1. Cs4CrSe4 in P42/nmc: r2SCAN+rVV10 (remark: the magnetic order is undecided) net magnetic moment per formula unit 2.00 μB
2. nickel tin fluoride (NiSnF6) in R-3: r2SCAN+SOC (remark: other calculations of this phase find no net moment) magnetic moment 2.00 μB/formula unit
3. titanium niobium iodide (TiNbI8) in C2: DFT-LDA (remark: another spin order may be lower) net moment 1.0 μB/formula unit
4. cobalt platinum oxide (CoPt3O6) in Cmmm: HSE magnetic moment 0.00 μB/formula unit
5. K6InF12 in R-3: r²SCAN magnetic moment per formula unit 3.00 μB
6. Na7CN2 in C2/m: r²SCAN net magnetic moment 0.00 μB per formula unit
7. potassium silver chromium fluoride (K2AgCrF6) in Fm-3m: PBE+U (remark: other calculations of this phase find no net moment) magnetic moment 3.0 μB/formula unit
8. scandium tin oxide (Sc2Sn2O5) in Pcca: r2SCAN+rVV10 net moment per formula unit 0.00 μB
9. rubidium lutetium copper sulfide (Rb2Lu4Cu4S9) in C2/m: r2SCANh total magnetic moment 0.00 μB/formula unit
10. platinum hafnium oxide (Pt2HfO6) in P-31m: r²SCAN net moment 0.00 μB/formula unit
11. iron oxide (FeO) in I4/mmm: DFT-LDA (remark: not the ground state) magnetic moment 0.00 μB/formula unit
12. InSbSe in P21/m: r2SCAN+rVV10 magnetic moment per formula unit 0.00 μB